DFT results

## YCo2B2 (#139)
GGA-PBE results
total spin moment: 0.00 μB per formula unit

## Fe4Pt3Ag2 (C2/m)
HSE06 hybrid DFT results
remark: another spin order may be lower
net magnetisation per formula unit: 14.32 μB